Simulation summary

According to r2SCAN, Mg4GaSn3 [Pmm2] has a formation energy relative to the convex hull of 130 meV per atom, a cohesive energy per atom of 2.50 eV/atom, a N(EF) of 0.35 per eV per atom, a γ_band of 6.56 mJ/(mol K²), a volumetric mass density of 4.56 g/cm3 and a formation energy E_f calculated with spin–orbit coupling (SOC) of -0.070 eV/atom.
At the r²SCAN+rVV10 level, a-Te85Ge15 (remark: a learned potential made the glass) shows a vibrational contribution to the entropy at 300 K of 6.01 k_B per atom and a zero point energy EZP of 17.9 meV per atom.
According to r2SCAN, Zn2Au2LaCa [P-3m1] has a formation energy relative to the convex hull of 18 meV per atom, a cohesive energy per atom of 3.31 eV/atom, a N(EF) of 0.61 per eV per atom, a γ_band of 8.64 mJ/(mol K²), a volumetric mass density of 8.60 g/cm3 and a formation energy E_f calculated with spin–orbit coupling (SOC) of -0.695 eV/atom.
At the PBEsol+DMFT level, Mo3Rh2Co [P-6m2] (at 2 GPa) shows an electronic specific heat coefficient of 21.192 mJ/(mol K²).